Computed values

1. CuMn(CO3)2 (P-1), start: HSE06: spin-polarised G0W0 from HSE06 margin from the conduction edge up to the lowest empty d level by G0W0 from HSE06 0.00 eV